According to PBE+U, orthorhombic Gd4Dy6Si17 in Imm2 has a unit-cell volume of 1079 Å³, a number of atoms in the cell of 54 and a volume per atom of 19.98 Å³.
At the r²SCAN level, tetragonal Al3Cu4W in P4/mmm shows a unit cell volume (Z = 1) of 104.0 Å³.
At the r²SCAN level, monoclinic lanthanum diselenide in P21/c shows a cell volume (Z = 4) of 316.7 Å³ and a volume per atom of 26.39 Å³.
According to r2SCANh, Ti16Sn8O47Te in Cm has a conventional cell volume (Z = 2) of 1591 Å³.
According to r2SCAN+U, orthorhombic Li5VO9P2 in Ibam has a conventional cell volume (68 atoms) of 664.4 Å³.
At the r2SCAN+U level, monoclinic ferric titanate in C2 shows a volume of the conventional unit cell (Z = 4) of 331.2 Å³ and a volume per atom of 10.35 Å³.
According to mBEEF, tetragonal Al5Ni2RhCo2 in P4mm (remark: doubtful) has a conventional cell volume (Z = 1) of 118.1 Å³.
At the HSE level, tetragonal RaKTeF in P4/nmm shows a unit-cell volume (8 atoms) of 262.5 Å³.
According to r²SCAN, K2TlBi2F10 in Pmmm has a conventional cell volume of 491.4 Å³ and a number of atoms in the cell of 30.
At the HSE level, trigonal Sn3C3Si2 in P3m1 shows a cell volume V of 133.3 Å³ and a number of atoms in the cell of 8.
According to LDA, rhombohedral Ba2BN2I in R-3m has a unit-cell volume (hexagonal axes, Z = 3) of 458.7 Å³ and a volume per atom of 25.48 Å³.
At the GGA-PBEsol level, Mn2Fe3 in Fmmm shows a conventional cell volume (Z = 4) of 213.7 Å³ and a volume per atom of 10.68 Å³.
At the GGA-PBEsol level, NbTaCSi in R3m shows a volume of the unit cell (hexagonal axes) of 166.7 Å³, a number of formula units Z of 3 and a volume per atom of 13.90 Å³.
According to r²SCAN, tetragonal ZnCu5Se4 in P-4 has a cell volume V (Z = 1) of 176.9 Å³ and a volume per atom of 17.69 Å³.
According to GGA-PBEsol, triclinic TlCsAs2F12 in P-1 has a cell volume V of 260.1 Å³ and a number of formula units Z of 1.
At the GGA-PBE level, cubic carbon in Fd-3m shows a volume of the conventional unit cell of 45.63 Å³, a number of atoms in the cell of 8 and a volume per atom of 5.704 Å³.
At the r²SCAN level, stannite Cu2ZnSiTe4 in I-42m shows a volume of the conventional unit cell (Z = 2) of 425.3 Å³.
According to r²SCAN, monoclinic Ti2Zr2ScN4 in C2/m has a unit-cell volume (Z = 2) of 217.8 Å³ and a volume per atom of 12.10 Å³.
According to r²SCAN, orthorhombic ZnK2OS in Fmmm has a cell volume V (Z = 8) of 992.4 Å³.
At the r2SCAN+SOC level, TiTa5W6 in Immm shows a unit cell volume (24 atoms) of 399.9 Å³.
At the r²SCAN level, MgPbHg2Te4 in I-42m shows a cell volume (16 atoms) of 608.2 Å³.
According to r²SCAN, monoclinic La4Te2Se2HF3 in Cm has a unit cell volume of 541.5 Å³ and a number of formula units Z of 2.
At the r²SCAN level, La2MnPt3Sb4 in P-4m2 shows a volume of the conventional unit cell (10 atoms) of 231.7 Å³.
According to r²SCAN, tetragonal CoFe2Si in P4mm has a unit-cell volume (4 atoms) of 43.80 Å³ and a volume per atom of 10.95 Å³.
According to r²SCAN, YTiGe in P4/nmm has a cell volume V (Z = 2) of 126.0 Å³.
According to r²SCAN, Rb4MgP2 in R-3m has a cell volume V (hexagonal axes) of 865.0 Å³ and a number of atoms in the cell of 21.
According to r2SCAN+U, SrCr(PO4)2 in C2/m has a cell volume of 297.4 Å³ and a number of atoms in the cell of 24.
According to rVV10, ScB2N3 in R32 has a cell volume (hexagonal axes) of 418.8 Å³, a number of atoms in the cell of 36 and a volume per atom of 11.63 Å³.
According to r²SCAN, Heusler Pd2LiSi has a conventional cell volume (Z = 4) of 205.9 Å³.
According to r²SCAN, rhombohedral Ta4Sn3O13 in R3 has a unit cell volume (hexagonal axes) of 894.0 Å³ and a number of formula units Z of 3.
According to PET-MAD-S 1.6 (machine-learned potential), α-PtZr has a cell volume V of 153.5 Å³ and a number of formula units Z of 4.
According to GGA-PBEsol, Ti3VSi2Ge2 in Pmmm has a cell volume V of 115.8 Å³ and a number of formula units Z of 1.